DFT results

formula & space group & system & theory & remark & result \\
\hline
HfZr2Co3Zn3In3 & Imm2 & +1.5% biaxial strain in the (001) plane & PET-MAD-S 1.6 (machine-learned potential) & - & energy difference ΔE with respect to the unstrained lattice 3.249 meV/atom; average in-plane stress (σ$_{xx}$ + σ$_{yy}$)/2 (tensile > 0) 2.146 GPa \\
Zr2TiAu & P4/mmm & - & AM05 & without LO-TO splitting & top zone-centre optical mode 246 cm-1 \\